Computed values

[DFT (r2SCAN)] Sr₃Mg₄Ga₄ (space group Immm, orthorhombic): L* = 83, CIELAB a* = -4, colour coordinate b* = -2, CIELAB chroma C* = 4
[DFT (r2SCAN)] Cu3Ag (space group I4/mmm): L* = 86, CIELAB a* = 1, colour coordinate b* = 10, CIELAB chroma C* = 10
[DFT (r2SCAN)] Zr₃TiN (space group Pm3̄m, cubic): L* = 76, CIELAB a* = 0.00, colour coordinate b* = 2, CIELAB chroma C* = 2
[DFT (r2SCAN)] MgPd₉Al₂ (space group P4/mmm, tetragonal): L* = 84, CIELAB a* = -2, colour coordinate b* = 3, CIELAB chroma C* = 4
[DFT (r2SCAN)] Y₃Ni₄P₄ (space group Immm, orthorhombic): L* = 71, CIELAB a* = 2, colour coordinate b* = 4, CIELAB chroma C* = 4
[DFT (r2SCAN)] Zr₆AuIn (space group Pm3̄, cubic): L* = 85, CIELAB a* = 5, colour coordinate b* = 5, CIELAB chroma C* = 7
[DFT (r2SCAN)] ScHf2As3 (space group C2/m): L* = 67, CIELAB a* = 1, colour coordinate b* = -5, CIELAB chroma C* = 5
[DFT (r2SCAN)] Pr2Ni5B4 (space group C2/m): L* = 75, CIELAB a* = 2, colour coordinate b* = 2, CIELAB chroma C* = 3
[DFT (r2SCAN)] Tm₆Ni₂Ga (space group Immm, orthorhombic): L* = 79, CIELAB a* = 0.00, colour coordinate b* = 5, CIELAB chroma C* = 5
[DFT (r2SCAN)] SrCo₄Ge₆ (space group I4̄2m, tetragonal): L* = 79, CIELAB a* = -2, colour coordinate b* = 4, CIELAB chroma C* = 4
[DFT (r2SCAN)] Mn₄GaGeC₂ (space group P6̄m2, hexagonal): L* = 78, CIELAB a* = -2, colour coordinate b* = 5, CIELAB chroma C* = 6
[r2SCAN+rVV10] La₄SbSeS₂ (space group P2/m, monoclinic): L* = 54, CIELAB a* = -6, colour coordinate b* = -9, CIELAB chroma C* = 11
[DFT (r2SCAN)] CaCoC (space group P21/c): L* = 72, CIELAB a* = -1, colour coordinate b* = 0.00, CIELAB chroma C* = 1
[DFT (r2SCAN)] Ag₂CdGeO₄ (space group I4̄, tetragonal): L* = 48, CIELAB a* = 0.00, colour coordinate b* = -1, CIELAB chroma C* = 1
[DFT (r2SCAN)] CaZrIr₂Al (space group I4̄m2, tetragonal): L* = 73, CIELAB a* = 4, colour coordinate b* = -3, CIELAB chroma C* = 5
[DFT (r2SCAN)] Mg₄Bi (space group I4/m, tetragonal): L* = 90, CIELAB a* = -1, colour coordinate b* = 1, CIELAB chroma C* = 1
[DFT (r2SCAN)] AgAl₆ (space group R3̄, rhombohedral): L* = 93, CIELAB a* = -1, colour coordinate b* = -1, CIELAB chroma C* = 1
[r2SCAN+rVV10] Tm₃Sb (space group P4₂/n, tetragonal): L* = 72, CIELAB a* = 2, colour coordinate b* = 8, CIELAB chroma C* = 8
[DFT (r2SCAN)] Y₃AgIn₃Ge₂ (space group P6̄2m, hexagonal): L* = 78, CIELAB a* = -1, colour coordinate b* = -3, CIELAB chroma C* = 3
[DFT (r2SCAN)] Ca2ZnIn5 (space group I4/mmm): L* = 93, CIELAB a* = -1, colour coordinate b* = 1, CIELAB chroma C* = 1
[DFT (r2SCAN)] PdPtSb₂ (space group P3̄m1, trigonal): L* = 85, CIELAB a* = -2, colour coordinate b* = 10, CIELAB chroma C* = 11
[DFT (r2SCAN)] Y₈As₄PSe₃ (space group R3̄m, rhombohedral): L* = 56, CIELAB a* = 0.00, colour coordinate b* = -9, CIELAB chroma C* = 9
[DFT (r2SCAN)] PrNiIn (space group P6̄2m, hexagonal): L* = 80, CIELAB a* = 1, colour coordinate b* = 3, CIELAB chroma C* = 3
[DFT (r2SCAN)] Mg₂Ni₃As (space group P6₃/mmc, hexagonal): L* = 77, CIELAB a* = -2, colour coordinate b* = 0.00, CIELAB chroma C* = 2
[DFT (r2SCAN)] La₃In₂Ga (space group P3̄m1, trigonal): L* = 83, CIELAB a* = -4, colour coordinate b* = 3, CIELAB chroma C* = 5
[DFT (r2SCAN)] Zr₃Ir₂PtAl₃ (space group P6̄2m, hexagonal): L* = 80, CIELAB a* = -2, colour coordinate b* = 5, CIELAB chroma C* = 6
[DFT (r2SCAN)] Ca8P5Se (space group I-4): L* = 57, CIELAB a* = 0.00, colour coordinate b* = -15, CIELAB chroma C* = 15
[DFT (r2SCAN)] BaRh₂Ga₉ (space group P6/mmm, hexagonal): L* = 83, CIELAB a* = 1, colour coordinate b* = 0.00, CIELAB chroma C* = 2
[r2SCAN+rVV10] Y6Au2TeSe3 (space group C2/m): L* = 66, CIELAB a* = 2, colour coordinate b* = 13, CIELAB chroma C* = 13
[DFT (r2SCAN)] MgV2Rh9 (space group P4/mmm): L* = 90, CIELAB a* = -1, colour coordinate b* = 1, CIELAB chroma C* = 2
[DFT (r2SCAN)] ScRh₂Bi (space group Fm3̄m, cubic): L* = 73, CIELAB a* = 0.00, colour coordinate b* = -5, CIELAB chroma C* = 5
[DFT (r2SCAN)] ScNi₂Al (space group P6₃/mmc, hexagonal): L* = 73, CIELAB a* = 0.00, colour coordinate b* = 1, CIELAB chroma C* = 1